First-principles data

Ba2BiPtO6 (Fm-3m) was studied in r2SCAN meta-GGA, where its energy above the convex hull equals 64 meV per atom, its cohesive energy equals 4.71 eV/atom, its N(EF) equals 0.55 per eV per atom, its bare electronic specific heat coefficient γ equals 12.9 mJ/(mol K²), its ρ equals 8.57 g/cc and its formation enthalpy with spin-orbit coupling equals -1.770 eV/atom.
Within r2SCAN meta-GGA, Ag2 Au5 Cu4 (C2/m) is found to have an energy above the convex hull of 54 meV per atom, a cohesive energy of 3.50 eV/atom, a N(EF) of 0.26 per eV per atom, a bare electronic specific heat coefficient γ of 6.7 mJ/(mol K²), a ρ of 14.28 g/cc and a formation enthalpy with spin-orbit coupling of -0.015 eV/atom.
Ga4 La3 Zn2 (C2/m) was studied in r2SCAN meta-GGA, where its energy above the convex hull equals 29 meV per atom, its cohesive energy equals 3.56 eV/atom, its N(EF) equals 0.60 per eV per atom, its bare electronic specific heat coefficient γ equals 12.69 mJ/(mol K²) and its ρ equals 6.40 g/cc.
TiTa2Al (P4/mmm) was studied in r2SCAN meta-GGA, where its energy above the convex hull equals 72 meV per atom, its cohesive energy equals 6.24 eV/atom, its N(EF) equals 1.01 per eV per atom, its bare electronic specific heat coefficient γ equals 9.52 mJ/(mol K²), its ρ equals 10.61 g/cc and its formation enthalpy with spin-orbit coupling equals -0.189 eV/atom.